Computed values

crystal	symmetry	case	functional	remark	result
Be6Cu6Ti	Immm	-	DFT (r2SCAN)	-	nearest neighbours (Be–Be) 2.17 Å; nearest neighbours (Cu–Be) 2.28 Å; nearest neighbours (Ti–Cu) 2.63 Å
Sn4Ag6Ba	P-6m2	-	DFT (r2SCAN)	-	electrons per atom (filled shells, Sn 5p) 3.2; band centre from the Fermi level (filled shells, Sn 5p) -2.86 eV
TiAcKO4	P4/nmm	-	r2SCAN with spin–orbit coupling	-	valence spin splitting 0.00 meV; valence spin splitting coefficient α 0.00 eV Å; conduction spin splitting 0.00 meV; conduction spin splitting coefficient α 0.00 eV Å
tantalum-oxygen glass (28.6 at.% Ta and 71.4 at.% O)	-	interstitial bromine (Br_i), ⟨…⟩ over sites	DFT (r2SCAN)	the same calculation in HSE06 failed its lab check; a learned potential made the glass	transition level above valence band (+1/0) 1.90 eV; transition level above valence band (0/-1) 1.20 eV; transition level above valence band (+1/-1) 1.55 eV